Computed values

Q: What does vdW-DF-C09 give for PtTa2S4Se2 (space group C2/m)?
A: The volume of the conventional unit cell (Z = 2) is 348.3 Å³ and the volume per atom is 19.35 Å³.

Q: What does PBE give for VW3 (space group Cmmm)?
A: The unit cell volume is 124.3 Å³ and the number of formula units Z is 2.

Task: estimate the r²SCAN result for SrTh2(CN2)2N2 (space group R-3m).
Answer: unit cell volume (hexagonal axes) 550.4 Å³ and number of formula units Z 3

Task: estimate the r²SCAN result for Mg4Pd5PtP6 (space group Immm).
Answer: cell volume V (32 atoms) 521.6 Å³

Q: What does r2SCAN+rVV10 give for PbAu2O3(O2) (space group P-1)?
A: The volume of the unit cell (16 atoms) is 224.0 Å³.

Q: What does PET-OMat-S (machine-learned potential) give for Cs2MoCl4Br2 (space group I4/mmm)?
A: The volume of the unit cell is 626.3 Å³ and the number of formula units Z is 2.

Q: What does r²SCAN give for MnCoIrSn (space group F-43m)?
A: The unit cell volume is 234.2 Å³ and the number of formula units Z is 4.

Q: What does PBE give for LiCa2Ag3 (space group P-3m1)?
A: The conventional cell volume is 141.0 Å³ and the number of atoms in the cell is 6.

Q: What does LDA give for HgSe2 (space group Pa-3)?
A: The unit cell volume is 291.7 Å³, the number of formula units Z is 4 and the volume per atom is 24.30 Å³.

Q: What does r²SCAN give for Li2InSn4 (space group P4/mbm)?
A: The volume of the conventional unit cell (14 atoms) is 325.6 Å³.

Q: What does PBE give for Ga2ScB3N6 (space group P3m1)?
A: The cell volume V is 110.3 Å³, the number of atoms in the cell is 12 and the volume per atom is 9.191 Å³.

Q: What does r²SCAN give for Ba2HfNbTe6 (space group P21/c)?
A: The unit cell volume is 1329 Å³ and the number of formula units Z is 4.

Q: What does SevenNet-l3i5 (machine-learned potential) give for TiNbN2 (space group Pmm2)?
A: The unit cell volume (Z = 1) is 42.18 Å³.

Q: What does MACE-MPA-0+D3(BJ) (machine-learned potential) give for Mg2Cd2S3Te (space group R3m)?
A: The volume of the conventional unit cell (hexagonal axes) is 634.7 Å³, the number of formula units Z is 3 and the volume per atom is 26.45 Å³.

Q: What does PET-OMAD-S (machine-learned potential) give for AuPO4 (space group C2/c) (remark: doubtful: it relaxed to a cell whose proportions differ from the given one's by over 8%)?
A: The unit cell volume is 349.7 Å³, the number of atoms in the cell is 24 and the volume per atom is 14.57 Å³.

Task: estimate the r²SCAN result for SrHfN2 (space group I-42d).
Answer: conventional cell volume 281.4 Å³, number of formula units Z 4 and volume per atom 17.59 Å³

Q: What does r²SCAN give for K2Mn2SbP (space group P4mm)?
A: The cell volume V is 156.5 Å³ and the number of formula units Z is 1.

Q: What does HISS+SOC give for BaZnOSe (space group P3m1)?
A: The unit-cell volume (4 atoms) is 91.23 Å³.

Task: estimate the PBEsol result for ZrGeO4 (space group R-3m).
Answer: conventional cell volume (hexagonal axes, 18 atoms) 179.4 Å³

Q: What does PET-MAD-S 1.6 (machine-learned potential) give for Mg2Cd4TeSSe4 (space group C2/m)?
A: The unit-cell volume is 543.1 Å³, the number of atoms in the cell is 24 and the volume per atom is 22.63 Å³.

Q: What does optB86b-vdW give for B4As3P (space group Cm)?
A: The unit cell volume is 213.1 Å³, the number of atoms in the cell is 16 and the volume per atom is 13.32 Å³.

Q: What does r2SCAN+rVV10 give for IrB26N27 (space group Cm)?
A: The unit cell volume (Z = 2) is 954.7 Å³.

Task: estimate the r²SCAN result for Ba3Rh5In (space group P-3m1).
Answer: volume of the conventional unit cell 383.2 Å³ and number of formula units Z 2

Q: What does PBEsol give for TiSnS4 (space group Cmmm)?
A: The unit cell volume is 251.8 Å³ and the number of formula units Z is 2.